crystal & space group & case & method & remark & defect formation energy [eV] \\
\hline
Ag2 Al1 Ga1 Te4 & I$\bar{4}$ & neutral Ga vacancy (VGa), in the gallium-rich limit & r2SCAN+rVV10 & - & 2.79 \\
O6 Si2 W1 & C2/c & neutral O vacancy (VO), in the oxygen-rich limit & r2SCAN+U & - & 5.42 \\
K1 P3 Zn4 & R$\bar{3}$m & neutral Zn vacancy (VZn), in the zinc-rich limit & r2SCAN & - & 0.79 \\
double perovskite Sr$_{2}$ScSbO$_{6}$ & P2$_{1}$/c & neutral Sr vacancy (VSr), in the strontium-rich limit & r2SCAN+rVV10 & - & 10.33 \\
Ru3 W1 & P$\bar{6}$m2 & neutral Ru vacancy (VRu), Ru-rich growth, Wyckoff site 1b at x = 0, y = 0, z = 0.5 & r2SCAN & - & 2.70 \\
Pb6SSe3Te2 & P4mm & neutral Se-on-Te antisite (site 1 of 2), 24-atom cell, from the pure elements & r2SCAN+rVV10 & - & -0.43 \\
Hf3 N6 Sc2 & C2/m & neutral N vacancy (VN), in the nitrogen-rich limit & r2SCAN & - & 3.30 \\
wurtzite InN & P6$_{3}$mc & neutral N vacancy (VN), In-rich limit, 36-atom supercell & r2SCAN+rVV10 & doubtful: it includes the strain energy of another functional's geometry & 1.64 \\
Mg1 Ni1 Si1 & P4/nmm & neutral Mg self-interstitial (Mg$_{i}$), 48-atom supercell, referenced to the pure elements & PBEsol & doubtful: a label or description may not fit the structure that was computed & 1.11 \\
Cl4 F1 K2 V1 & P4/mmm & neutral K vacancy (Vac$_{K}$), 32-atom supercell, referenced to the pure elements & vdW-DF-cx & doubtful: it includes the strain energy of another functional's geometry & 4.08 \\
BaNi2Al9 & P6/mmm & neutral Ba vacancy, Ba-rich & r2SCAN & - & 2.02 \\
Ir5In3 & Cmmm & neutral Ir vacancy (site 2 of 3), 32-atom cell, In-rich & r2SCAN & - & 0.44 \\